DFT results

Lu2Y2Zr3N8 (P41212) was studied in DFT-HSE06, where its calculated lowest direct bandgap equals 1.81 eV, its volumetric mass density equals 7.29 g cm⁻³ and its energy relative to competing phases equals 50 meV/atom.
Within revTPSS, alpha-MnMoO4 (C2/m) is found to have a calculated lowest direct bandgap of 1.60 eV.
K4PbGe3 (I-4) was studied in DFT-HSE06, where its calculated lowest direct bandgap equals 1.42 eV.
Within DFT-r2SCAN, wurtzite-derived Mg2SbN3 (Cmc21, No. 36) is found to have a calculated lowest direct bandgap of 1.98 eV.
Within DFT-HSE06, Ba2DyBiO6 (R-3) (remark: 4f levels left out) is found to have a calculated lowest direct bandgap of 3.97 eV.
CdI2-type SiS2 (P-3m1, No. 164) was studied in DFT-HSE06, where its calculated lowest direct bandgap equals 2.85 eV.
KYO2 (P63/mmc) was studied in DFT-HSE06, where its calculated lowest direct bandgap equals 5.75 eV and its calculated energy gap including spin-orbit interaction equals 5.73 eV.
Within DFT-HSE06, Ca1 Cl6 Pb1 V1 (P-31c, No. 163) is found to have a calculated lowest direct bandgap of 3.62 eV and a calculated energy gap including spin-orbit interaction of 2.86 eV.
Bi2 O4 Pb1 (R-3m, No. 166) was studied in HSE06+D3, where its calculated lowest direct bandgap equals 2.95 eV, its volumetric mass density equals 8.58 g cm⁻³ and its energy relative to competing phases equals 160 meV/atom.
Ba1 O8 Te3 (C2/c, No. 15) was studied in DFT-HSE06, where its calculated lowest direct bandgap equals 4.09 eV, its calculated energy gap including spin-orbit interaction equals 4.04 eV and its calculated SOC-corrected minimum direct gap equals 4.06 eV.
Within DFT-HSE06, Cl1 I1 Nb2 S2 (Imm2, No. 44) is found to have a calculated lowest direct bandgap of 0.92 eV, a calculated energy gap including spin-orbit interaction of 0.92 eV and a calculated SOC-corrected minimum direct gap of 0.92 eV.
N6 Na3 Np1 Th2 (C2/m, No. 12) was studied in DFT-r2SCAN, where its calculated lowest direct bandgap equals 0.87 eV and its calculated energy gap including spin-orbit interaction equals 0.69 eV.